Calculated properties

| formula | space group | functional | result |
|---|---|---|---|
| La4FeSb2Se10 | #57 | r²SCAN+rVV10 | sizes of spin moments (with spin-orbit coupling, Fe) 3.23 μB |
| double perovskite Ca2MnWO6 | - | r²SCAN+U | sizes of spin moments (with spin-orbit coupling, Mn) 4.19 μB |
| Zr3CoNiIrAl3 | #174 | r²SCAN | sizes of spin moments (with spin-orbit coupling, Co) 0.95 μB; net spin moment (with spin-orbit coupling) 0.63 μB per formula unit |
| Cs3RbPu2Br9 | C2/m | r²SCAN+U | sizes of spin moments (with spin-orbit coupling, Pu) 5.00 μB; net spin moment (with spin-orbit coupling) 10.73 μB per formula unit |
| Ti2WCo | #123 | r²SCAN | sizes of spin moments (with spin-orbit coupling, Ti) 0.21 μB; sizes of spin moments (with spin-orbit coupling, Co) 1.25 μB |
| Sc2FePt3Si4 | #115 | r²SCAN | sizes of spin moments (with spin-orbit coupling, Fe) 2.21 μB |
| Li2PbPuCl8 | #2 | r²SCAN+U | sizes of spin moments (with spin-orbit coupling, Pu) 3.67 μB; net spin moment (with spin-orbit coupling) 3.85 μB per formula unit |
| CmWN3 | Ama2 | r²SCAN | sizes of spin moments (with spin-orbit coupling, Cm) 6.16 μB |